Q: What does r²SCAN+SOC give for monoclinic Ag2 In2 Se3 Te1 (space group C2) (remark: The undoped crystal's own electrons and holes change the coefficient by 10 μV/K or more up to 10¹⁸ per cm³ at 600 K and up to 10¹⁹ at 900 K, and the second set's often at heavier doping and lower temperature too. Those values, of which some even have their sign reversed, hang on the gap, and on giving electrons and holes the same relaxation time. r2SCAN usually makes a gap too narrow. HSE06 gives these bands a gap of 0.85 eV)?
A: The undoped conductivity over relaxation time (best conducting, 300 K) is 0.00077 ×10¹⁸ per Ω m s, the undoped conductivity over relaxation time (best conducting, 600 K) is 0.085 ×10¹⁸ per Ω m s, the undoped conductivity over relaxation time (best conducting, 900 K) is 0.52 ×10¹⁸ per Ω m s, the undoped conductivity over relaxation time (second, 300 K) is 0.00065 ×10¹⁸ per Ω m s, the undoped conductivity over relaxation time (second, 600 K) is 0.076 ×10¹⁸ per Ω m s and the undoped conductivity over relaxation time (second, 900 K) is 0.47 ×10¹⁸ per Ω m s.

Task: estimate the r²SCAN+SOC result for tetragonal Ag2 Mg1 Se4 Sn1 (space group I-4) (remark: The undoped crystal's own electrons and holes change the coefficient by 10 μV/K or more up to 10¹⁹ per cm³ at 900 K, and the second set's often at heavier doping and lower temperature too. Those values hang on the gap, and on giving electrons and holes the same relaxation time. r2SCAN usually makes a gap too narrow. HSE06 gives these bands a gap of 1.27 eV).
Answer: undoped conductivity over relaxation time (a, 600 K) 0.0029 ×10¹⁸ per Ω m s, undoped conductivity over relaxation time (a, 900 K) 0.063 ×10¹⁸ per Ω m s, undoped conductivity over relaxation time (c, 600 K) 0.0032 ×10¹⁸ per Ω m s and undoped conductivity over relaxation time (c, 900 K) 0.068 ×10¹⁸ per Ω m s